Within r²SCAN+rVV10, KCu2TcBr8 (space group P-1, #2) is found to have an atomic volume of 28.7 Å³ per atom. In4Br7 (space group C2/c, #15) was studied in r²SCAN+SOC, where its r2SCAN+SOC band gap equals 2.34 eV.